- YAgS2 [P-3m1], element: Ag: r2SCAN+rVV10, harmonic single-axis r.m.s. atomic displacement √⟨u²⟩ of Ag at T = 298 K (r2SCAN with van der Waals correction) 0.202 Å